Compound, Symmetry, Method, Result
orthorhombic Ta3CoTe, "Pmmn, No. 59", r2SCAN+rVV10, conventional cell volume (10 atoms) 194.3 Å³
tetragonal ordered Cs0.5Rb0.5CaSb, "P4mm, No. 99", HSE06 hybrid DFT, conventional cell volume (6 atoms) 256.1 Å³; volume per atom 42.69 Å³
trigonal LaAl2LuO6, "P3m1, No. 156", r2SCAN+D3(BJ), conventional cell volume 124.6 Å³; number of formula units Z 1; volume per atom 12.46 Å³
rhombohedral phosphorus(III) iodide, "R-3, No. 148", PET-OMAD-S+D3(BJ) (machine-learned potential), "conventional cell volume (hexagonal axes, 24 atoms) 741.1 Å³"